Simulation summary

* Br₈InPb₂Pu (P2/m): r²SCAN+rVV10 enthalpy of formation -1.23 eV per atom
* Ir2Co5NiGe4 (Fmm2): GGA-PBEsol wavenumber of the lowest-lying optical phonon at the Brillouin zone centre (negative if imaginary) 14.52 1/cm
* CuLa₂O₆Pt (P2₁/m): r2SCAN meta-GGA shear modulus 62.6 GPa, Young's modulus 166 GPa, Poisson's ratio ν 0.33, crystallographic density Dx 8.36 g/cm^3, K 157 GPa, universal anisotropy index A^U 0.68
* Fm-3m TbTe(100) on Pm-3m PbTiO3(100): r²SCAN+rVV10 (remark: this method failed a lab check: work of separation) work of separation per unit area 2.52 J m-2
* PtCuAs (C2/m): r2SCAN meta-GGA enthalpy of formation -0.08 eV per atom
* Ba₂CuS₆Ta (P-3m1): r2SCAN meta-GGA Fermi-level density of states 0.29 per eV per atom
* Ga₂Si₂Sr (I4/mmm): r2SCAN meta-GGA lightness (L*) 79, redness (a*) 2, CIELAB yellow-blue coordinate b* -2, CIELAB chroma 3
* BaFS₂Sb (P4/nmm), 121Sb nuclear gamma resonance (NGR) spectrum: r2SCAN meta-GGA Sb isomer shift relative to InSb -6.26 mm/s, e²qQ for Sb 12.45 mm/s, EFG Vzz (Sb) -28.4 ×10²¹ V/m², Sb quadrupolar asymmetry parameter ηQ 0.00
* As₂MgSr₂ (Cmc2₁): r²SCAN and r²SCAN+rVV10 static εr 13.8
* ordered ZnSn₀.₅Si₀.₅Sb₁.₅P₀.₅ (P1): PET-MAD-S 1.6 (machine-learned potential) compression modulus 54 GPa
* Ba₆In₃MgZn₂ (Immm): r²SCAN+SOC electronic density of states near the Fermi level (within about 0.4 eV) 0.743 states/eV per atom
* GaGeN₃Zn (C222₁), temperature: 300: r2SCAN meta-GGA largest principal value of the r2SCAN BTE lattice thermal conductivity tensor at 300 K 76.59 W/m·K, Tr(κL)/3 of the isotopically pure material at 300 K (BTE, r2SCAN functional) 79.24 W/m·K, relative weight of four-phonon processes in the scattering of heat-conducting phonons at 300 K (r2SCAN Boltzmann transport) 3.3 %, thermal-conductivity-weighted median phonon mean free path at 300 K from r2SCAN BTE calculations 364.5 nm, κL along a at 300 K (BTE, r2SCAN) 72.14 W/m·K, BTE-calculated b-direction phonon thermal conductivity κph at 300 K in r2SCAN 66.98 W/m·K
* P₅Tm (P2₁/m), free carriers (electrons): HSE06 hybrid DFT Seebeck coefficient at 900 K and a carrier concentration of 1e+18 cm⁻³ -342 μV K⁻¹, Seebeck coefficient at 900 K and a carrier concentration of 1e+19 cm⁻³ -359 μV K⁻¹, Seebeck coefficient at 900 K and a carrier concentration of 1e+20 cm⁻³ -179 μV K⁻¹
* SrBiO3 (P21/c), (010) surface, ending in O over O and SrO, from the bulk band edges: HSE06 hybrid DFT E_vac − E_CBM 3.97 eV
* Ba4InP4 (P42/nmc), (100) surface, ending in Ba (out of BaP) over P (out of BaP) and Ba2InP2: r²SCAN+rVV10 average surface stress (fxx + fyy)/2 (positive in tension) 0.3 N/m
* Au₆Si₂Y (P4/mmm): r2SCAN meta-GGA V/N 18.1 Å³ per atom